DFT results

- NbWMo2 (Cmmm): PET-OMAD-S (machine-learned potential) conventional cell volume (Z = 2) 127.3 Å³, volume per atom 15.92 Å³
- La2WO6 (Pmn21): PBEsol volume of the unit cell 798.3 Å³, number of atoms in the cell 54
- 6H-B Ba3NiSb2O9: PBEsol conventional cell volume (Z = 2) 412.8 Å³
- monoclinic NaAgAl2O4 (P2_1): r²SCAN+rVV10 volume of the unit cell 198.2 Å³, number of atoms in the cell 16, volume per atom 12.39 Å³
- orthorhombic In3GaP3As (Amm2): PBEsol unit cell volume 394.8 Å³, number of atoms in the cell 16
- monoclinic ErCl3 (C2/m): r²SCAN+rVV10 volume of the conventional unit cell (Z = 4) 464.2 Å³, volume per atom 29.01 Å³
- tetragonal RuRh2Ga3 (P4/mmm): rSCAN unit cell volume 81.19 Å³, number of formula units Z 1, volume per atom 13.53 Å³
- MgO: vdW-DF-cx unit-cell volume (8 atoms) 77.33 Å³
- WRu3CoSi5 (P4mm): r²SCAN+rVV10 volume of the conventional unit cell 122.3 Å³, number of atoms in the cell 10
- C19H14F3N3 (P-1): r²SCAN+rVV10 cell volume 727.7 Å³, number of atoms in the cell 78
- β-Ta2N: PBEsol volume of the unit cell 117.9 Å³, number of formula units Z 3
- tetragonal CaMnBi2 (I-4m2): PET-OMat-S (machine-learned potential) unit cell volume (16 atoms) 445.9 Å³, volume per atom 27.87 Å³
- orthorhombic SrZnF4 (Cmc2_1): AM05 conventional cell volume 335.2 Å³, number of formula units Z 4
- RbTaO3 (Amm2): r²SCAN volume of the unit cell (10 atoms) 133.1 Å³
- Na2O2 (Cmce): r²SCAN cell volume 203.7 Å³, number of atoms in the cell 16
- Pb3SeTe2 (C2/c): PET-OMat-S (machine-learned potential) unit cell volume 805.7 Å³, number of atoms in the cell 24, volume per atom 33.57 Å³
- tetragonal TaCu3 (P4/mmm): PBEsol conventional cell volume (Z = 1) 53.25 Å³, volume per atom 13.31 Å³
- TaZr2TiN2 (Amm2): mBEEF conventional cell volume 171.0 Å³, number of atoms in the cell 12
- trigonal GeBi3SbSe7 (P3m1): optB88-vdW volume of the conventional unit cell 336.7 Å³, number of atoms in the cell 12
- monoclinic Ba2MgIn3 (Cm): HSE06 volume of the conventional unit cell 397.8 Å³, number of formula units Z 2, volume per atom 33.15 Å³
- Hf2TeSH2Br2 (Pm): rev-vdW-DF2 conventional cell volume (8 atoms) 155.8 Å³
- Pd2AgSb (P4/mmm): HSE06 unit cell volume (4 atoms) 68.81 Å³
- orthorhombic WTe2I (Pmmn): r²SCAN+rVV10 volume of the conventional unit cell (16 atoms) 475.4 Å³
- Na2TiTaO5F (Pc): r²SCAN unit cell volume (20 atoms) 228.6 Å³